Simulation summary

Calculations on LiPoSeS (F222) with DFT-r2SCAN yield a cell volume V of 755.6 Å³ and a number of atoms in the cell of 32.

Calculations on Sn3Ni8Mn5 (Pm-3m) with DFT-r2SCAN yield a unit cell volume (Z = 1) of 213.9 Å³.

With DFT-r2SCAN, we obtain for LuIn2GaO6 (R3) a unit-cell volume (hexagonal axes, 30 atoms) of 362.6 Å³.

Calculations on fluorite-type BaBr2 with vdW-DF yield a cell volume V (12 atoms) of 473.3 Å³.

Calculations on Ga5InN3As3 (Pmm2) with MS1 yield a unit cell volume (Z = 1) of 208.3 Å³.

With SevenNet-0 (machine-learned potential), we obtain for Ga2PAs (P3m1) a cell volume V of 177.9 Å³, a number of formula units Z of 2 and a volume per atom of 22.24 Å³.

With DFT (LDA), we obtain for InCa3O (Pm-3m) a unit cell volume of 106.8 Å³, a number of formula units Z of 1 and a volume per atom of 21.37 Å³.

Calculations on LuCl3 (P-31m) with DFT-r2SCAN yield a cell volume of 244.6 Å³ and a number of atoms in the cell of 8.

Calculations on PbAl3Zn2Ba5 (P-6m2) with DFT-r2SCAN yield a unit cell volume of 357.2 Å³, a number of atoms in the cell of 11 and a volume per atom of 32.47 Å³.

With DFT-r2SCAN, we obtain for SnCu6O8 (Fm-3m) a volume of the unit cell of 764.4 Å³ and a number of formula units Z of 4.

With DFT-r2SCAN, we obtain for Ba2Sr2Cd4Si3Ge (I4mm) a volume of the conventional unit cell of 657.0 Å³ and a number of formula units Z of 2.

Calculations on ZnNiTi4 (P4/mmm) with DFT-r2SCAN yield a unit cell volume (Z = 1) of 91.56 Å³.

Calculations on TaW7 (Cmmm) with GFN1-xTB (tight binding) yield a unit-cell volume of 265.3 Å³ and a number of atoms in the cell of 16.

With DFT-r2SCAN, we obtain for GaRh2Sc4 (R-3m) a volume of the conventional unit cell (hexagonal axes) of 401.5 Å³ and a number of atoms in the cell of 21.

With rev-vdW-DF2, we obtain for GaSeCl (Pnnm) a volume of the unit cell (12 atoms) of 306.0 Å³.

Calculations on AgPt3Ca2 (R-3m) with optB86b-vdW yield a volume of the conventional unit cell (hexagonal axes, 18 atoms) of 346.0 Å³.